Calculated properties

| Compound | Space group | Functional | Result |
|---|---|---|---|
| copper tin arsenide CuSnAs2 | I-42d | LDA | unit cell volume (Z = 4) 367.4 Å³; volume per atom 22.96 Å³ |
| calcium vanadium oxide CaV6O16 | Pm | r²SCAN | cell volume 297.2 Å³; number of atoms in the cell 23 |
| Pb3 Se5 Te1 Zn3 | P3m1 | B3PW91 | conventional cell volume 378.5 Å³; number of formula units Z 1 |
| intermetallic NiZnPb2 | P-3m1 | PBEsol | volume of the unit cell (4 atoms) 82.64 Å³ |
| intermetallic FePd8 | I4/mmm | r²SCAN | cell volume (Z = 2) 264.2 Å³ |
| lithium calcium fluoride LiCaF3 | Cmcm | PET-MAD-S 1.6 (machine-learned potential) | unit-cell volume 252.5 Å³; number of atoms in the cell 20 |
| intermetallic MgCd2Sc6In3 | C2/m | r²SCAN | unit cell volume (24 atoms) 532.5 Å³ |
| lanthanum yttrium selenide LaY3Se4 | Pm-3m | PET-OMAD-S (machine-learned potential) | unit-cell volume 192.7 Å³; number of formula units Z 1 |